DFT results

HSE predicts that cubic perovskite BaNbO3 [Pm-3m] has a unit-cell volume of 67.93 Å³ and a number of atoms in the cell of 5. r2SCAN+rVV10 gives Li11Ta3O9F4 [Cm] a cell volume (Z = 4) of 983.9 Å³ and a volume per atom of 9.110 Å³. HSE predicts that Rb4ClBr3 [Pm-3m] has a volume of the unit cell of 329.1 Å³ and a number of formula units Z of 1. r²SCAN gives 2H-AlP a unit cell volume (Z = 2) of 82.28 Å³ and a volume per atom of 20.57 Å³. PET-OMat-S (machine-learned potential) gives In5Ga3Al2As10 [Pm] a volume of the conventional unit cell of 531.2 Å³ and a number of formula units Z of 1. MACE-MPA-0 (machine-learned potential) gives ZrNbMoN3 [P6322] a conventional cell volume of 134.2 Å³ and a number of atoms in the cell of 12. optB86b-vdW predicts that Zr4SnC2Se [P-6m2] has a volume of the conventional unit cell (Z = 1) of 137.2 Å³ and a volume per atom of 17.15 Å³. r²SCAN predicts that Co6GeSi [R-3m] has a cell volume V (hexagonal axes) of 263.0 Å³ and a number of formula units Z of 3. GGA-PBEsol predicts that Ge2Si [P3m1] has a cell volume (Z = 4) of 263.2 Å³ and a volume per atom of 21.93 Å³. r2SCAN-L predicts that CdAlSbSe [R3m] has a unit cell volume (hexagonal axes, Z = 3) of 349.0 Å³. r²SCAN gives MgPtO3 [R3c] a volume of the conventional unit cell (hexagonal axes) of 315.8 Å³, a number of formula units Z of 6 and a volume per atom of 10.53 Å³. HSE predicts that Mg2Au4Se3S5 [P1] has a volume of the conventional unit cell (14 atoms) of 285.9 Å³ and a volume per atom of 20.42 Å³. r²SCAN predicts that Nb4Cr2Ge3C3 [C2/c] has a conventional cell volume of 645.6 Å³, a number of formula units Z of 4 and a volume per atom of 13.45 Å³. PBE+U gives Na3VB6O13 [P212121] (remark: it relaxed far from the starting structure) a volume of the unit cell (92 atoms) of 1037 Å³. r²SCAN gives LuTl3 [Pm-3m] a unit cell volume of 103.6 Å³ and a number of formula units Z of 1. HSE gives YPd5Sn [P4/mmm] a unit-cell volume of 125.8 Å³ and a number of atoms in the cell of 7. r2SCAN+D4 gives Si2TeS3 [Cm] a conventional cell volume of 337.4 Å³ and a number of formula units Z of 2. DFT-LDA gives Hf2ZrTi3NiAl2 [Pm] a unit cell volume (9 atoms) of 153.3 Å³. vdW-DF-cx gives scheelite CaWO4 a cell volume V of 308.6 Å³ and a number of atoms in the cell of 24. r²SCAN predicts that Al2PAs [R3m] has a conventional cell volume (hexagonal axes) of 259.7 Å³, a number of formula units Z of 3 and a volume per atom of 21.64 Å³. rSCAN predicts that GaAlSbBi [Pmm2] has a unit cell volume of 123.4 Å³, a number of formula units Z of 1 and a volume per atom of 30.85 Å³. HSE predicts that La4Ag3Zn [P4/mmm] has a cell volume of 224.4 Å³ and a number of formula units Z of 1. r2SCAN+rVV10 predicts that Ru4Ni5 [I4/mmm] has a cell volume (Z = 2) of 212.6 Å³. GGA-PBEsol gives SrCaTi2O6 [I-42m] a cell volume of 228.3 Å³ and a number of formula units Z of 2. GGA-PBE predicts that cotunnite-type SrH2 has a conventional cell volume of 179.4 Å³, a number of formula units Z of 4 and a volume per atom of 14.95 Å³. r2SCAN+rVV10 predicts that Tl2BaIn2I6 [I4/mmm] has a volume of the conventional unit cell (Z = 2) of 872.5 Å³ and a volume per atom of 39.66 Å³. GGA-PBEsol gives RuCo3GeSi3 [R3] a unit cell volume (hexagonal axes, Z = 3) of 276.9 Å³. GGA-PBE predicts that Sn2Si3CGe4 [Cm] has a conventional cell volume of 435.4 Å³ and a number of formula units Z of 2. GGA-PBE predicts that Ba2CaTi3O9 [P4/mmm] has a conventional cell volume of 189.2 Å³ and a number of formula units Z of 1. SevenNet-l3i5 (machine-learned potential) predicts that V3Cr4 [R3m] has a cell volume V (hexagonal axes, 21 atoms) of 257.1 Å³. PBEsol+D3 gives NaSrP [F-43m] a unit cell volume of 335.4 Å³ and a number of formula units Z of 4. GGA-PBE predicts that SrCaO2 [P4/mmm] has a unit-cell volume of 63.69 Å³ and a number of formula units Z of 1.